Compound; Symmetry; Functional; Result
Zr3N4; Pnma; r2SCAN+rVV10; "unit-cell volume 345.2 Å³; number of formula units Z 4"
N1 Ta1; P-62m, No. 189; PBE; cell volume (Z = 3) 69.23 Å³
Be1 F5 Na3; I4/mcm, No. 140; r2SCAN; unit cell volume (Z = 4) 394.9 Å³
Pd4 Pt4 Si1; Cm, No. 8; SOGGA; unit cell volume (Z = 2) 256.6 Å³